DFT results

[PBEsol] CaAuBi (F-43m): K0 = 59 GPa
[r2SCAN] NaReO4 (Cmcm): K0 = 12 GPa
[PBEsol] GaBP2 (No. 156), under biaxial strain of -1% in the (0001) plane: K0 = 119 GPa
[r2SCAN+rVV10] WTi2Li2OF14 (No. 9): K0 = 27 GPa